Computed values

| Compound | Symmetry | System | Method | Result |
|---|---|---|---|---|
| Bi2 La4 N2 P1 | #12 | - | r²SCAN+rVV10 | bare plasma frequency ω_pl 2.20 eV; root-mean-square Fermi velocity 4.52 ×10⁵ m/s; ρ·λ 53.7 ×10⁻¹⁶ Ω m²; minimum plasma frequency 0.66 eV; maximum Drude plasma frequency 3.50 eV; resistivity × MFP along the best axis 26.0 ×10⁻¹⁶ Ω m² |
| Cr1 Sb2 Zr6 | #189 | uniaxial strain ε = -1% along [1-100] | HISS | calculated band gap E_g 0.0 eV |
| CaPd3Sn2 | C2/m | (001) surface | r2SCAN meta-GGA | surface energy 1.0 J/m2 |
| As1 In4 P2 Sb1 | #156 | -3% isotropic strain within the (0001) plane | r2SCAN meta-GGA | cell parameter a 4.185 angstrom; c-axis lattice parameter 14.47 angstrom; mass density 5.430 g/cm^3; avg. NN distance r_NN 2.593 angstrom; shortest Sb–X distance (X in the first shell) 2.716 angstrom; distance from antimony to the furthest atom in its first coordination sphere 2.818 angstrom |